LuNiGa in P-62m | r²SCAN | conventional cell volume: 149.9 Å³ | number of atoms in the cell: 9 | volume per atom: 16.66 Å³
alpha-AgGaO2 in R-3m | r²SCAN | conventional cell volume (hexagonal axes): 143.6 Å³ | number of atoms in the cell: 12
YS2 in P21/c | r²SCAN | conventional cell volume (12 atoms): 242.5 Å³
WCu4Al3 in P4/mmm | GGA-PBEsol | conventional cell volume: 103.3 Å³ | number of formula units Z: 1